PET-OMAD-S (machine-learned potential) gives trigonal niobium titanium carbide NbTi2C3 (No. 164) a cell volume V of 61.53 Å³ and a number of formula units Z of 1.